Simulation summary

When CrInLa3S7 [P1, no. 1] is calculated with DFT-r2SCAN, the rms displacement along one axis at 298 K (La) is 0.101 Å, the rms displacement along one axis at 298 K (In) is 0.106 Å, the rms displacement along one axis at 298 K (Cr) is 0.105 Å and the rms displacement along one axis at 298 K (S) is 0.104 Å.
We ran DFT-r2SCAN on MoP [P-6m2] and found that its rms displacement along one axis at 298 K (Mo) is 0.049 Å and its rms displacement along one axis at 298 K (P) is 0.057 Å.
We ran r2SCAN+U on MnZnP2O7 [P2_1/c, no. 14] and found that its rms displacement along one axis at 298 K (Zn) is 0.084 Å, its rms displacement along one axis at 298 K (Mn) is 0.082 Å, its rms displacement along one axis at 298 K (P) is 0.068 Å and its rms displacement along one axis at 298 K (O) is 0.095 Å.
We ran DFT-r2SCAN on Ni4Zr2HfSb4 [I-42m, no. 121] and found that its rms displacement along one axis at 298 K (Hf) is 0.063 Å, its rms displacement along one axis at 298 K (Zr) is 0.063 Å, its rms displacement along one axis at 298 K (Ni) is 0.071 Å and its rms displacement along one axis at 298 K (Sb) is 0.069 Å.
When CaTe3O8 [C2/c] is calculated with DFT-r2SCAN, the rms displacement along one axis at 298 K (Ca) is 0.084 Å, the rms displacement along one axis at 298 K (Te) is 0.071 Å and the rms displacement along one axis at 298 K (O) is 0.089 Å.
When CoTmCsS3 [Cmcm, no. 63] is calculated with r2SCAN+rVV10, the rms displacement along one axis at 298 K (Cs) is 0.140 Å, the rms displacement along one axis at 298 K (Tm) is 0.093 Å, the rms displacement along one axis at 298 K (Co) is 0.101 Å and the rms displacement along one axis at 298 K (S) is 0.099 Å.
We ran DFT-r2SCAN on BaSi7N10 [Pc, no. 7] and found that its rms displacement along one axis at 298 K (Ba) is 0.110 Å, its rms displacement along one axis at 298 K (Si) is 0.053 Å and its rms displacement along one axis at 298 K (N) is 0.067 Å.
We ran DFT-r2SCAN on La2ScVS6 [P21/c] and found that its rms displacement along one axis at 298 K (La) is 0.096 Å, its rms displacement along one axis at 298 K (Sc) is 0.086 Å, its rms displacement along one axis at 298 K (V) is 0.083 Å and its rms displacement along one axis at 298 K (S) is 0.094 Å.
When Al2NiY [Cmcm, no. 63] is calculated with DFT-r2SCAN, the rms displacement along one axis at 298 K (Y) is 0.077 Å, the rms displacement along one axis at 298 K (Ni) is 0.074 Å and the rms displacement along one axis at 298 K (Al) is 0.080 Å.